Computed values

Within r²SCAN+rVV10, cubic potassium chloride (100) covered by tetragonal indium (001) (remark: this method failed a lab check: work of separation) is found to have a work of separation per unit area of 0.227 J/m2. Within mBEEF, F₁₄NbSr₂Ta in Pm, monoclinic ((001) in-plane biaxial strain of -1.5%) is found to have a computed lowest direct bandgap of 5.454 eV. A tin substitutional on antimony in BiSb₃Se₆ in P2₁/m, monoclinic (2e site at (0.94, 0.25, 0.17), most favorable growth conditions for the defect) was studied in r²SCAN+rVV10 with HSE06 band edges, where its energy of formation for net charge 0 with the electron chemical potential at the VBM equals 0.47 eV and its energy of formation for net charge -1 with the electron chemical potential at the VBM equals 0.47 eV. Within r²SCAN with HSE06 band edges, Al on Ti's site in Cu2TiTe3 in C2/m (in the growth that favours it most) is found to have an energy of formation for net charge 0 with the electron chemical potential at the VBM of 0.72 eV and an energy of formation for net charge -1 with the electron chemical potential at the VBM of 0.73 eV. MgFeGe in P4/nmm was studied in r2SCAN meta-GGA, where its d ln M/d ln V equals 0.69 and its inverse volume compressibility equals 87.3 GPa. A cadmium antisite on the zinc site in Cd₂MgTe₄Zn in I4̄, tetragonal (in the growth environment that most promotes this defect) was studied in r²SCAN+rVV10 with HSE06 band edges, where its ΔHf (EF = E_VBM + Eg/2) equals 0.01 eV. Within r2SCAN meta-GGA, Al₂SrZn₂ in I4/mmm, tetragonal is found to have an elastic stiffness C11 of 113 GPa, an elastic stiffness C12 of 14.4 GPa, an elastic stiffness C13 of 40.5 GPa, an elastic stiffness C33 of 97.9 GPa, an elastic stiffness C44 of 25.7 GPa and an elastic stiffness C66 of 29.3 GPa. Within AMSET without the carriers' screening of phonons (r²SCAN's bands fitted to HSE06's, with spin-orbit coupling), PtSSi in P2₁3, cubic (temperature: 900, bands: hse06, carriers: holes, doping: 19) is found to have a Fröhlich scattering fraction for holes in the impurity-free crystal at 900 K of 89 %, a polar optical phonon scattering rate of holes in the pure crystal at 900 K of 49.9 per ps and an AMSET thermopower at 900 K for 10¹⁹ cm⁻³ hole doping of 497 μV/K.